| compound | symmetry | functional | result |
|---|---|---|---|
| bromargyrite (silver(I) bromide) | - | SCAN | cell volume V 190.5 Å³; number of formula units Z 4; volume per atom 23.81 Å³ |
| zincblende ruthenium nitride | - | DFT (PBEsol) | unit cell volume 91.13 Å³; number of formula units Z 4; volume per atom 11.39 Å³ |
| iron carbide Fe₃C₂ | I4/mmm, tetragonal | DFT (PBE) | volume of the unit cell (Z = 2) 91.93 Å³ |
| Gd3IO8 | Cmcm | DFT (r2SCAN) | cell volume V 616.3 Å³; number of atoms in the cell 48; volume per atom 12.84 Å³ |
| Zr-Au-Ga compound ZrAuGa₂ | P4/mmm, tetragonal | DFT (PBEsol) | cell volume V (Z = 1) 68.36 Å³ |
| hafnium zirconium selenide HfZrSe₄ | R3̄m, rhombohedral | DFT (r2SCAN) | conventional cell volume (hexagonal axes) 402.0 Å³; number of formula units Z 3; volume per atom 22.34 Å³ |
| CdI2-type nickel dioxide | - | r2SCAN+rVV10 | unit cell volume 28.72 Å³; number of atoms in the cell 3; volume per atom 9.574 Å³ |
| Pd-Ag-Au compound Pd₆AgAu | P4/mmm, tetragonal | DFT (r2SCAN) | volume of the conventional unit cell (Z = 1) 124.0 Å³; volume per atom 15.50 Å³ |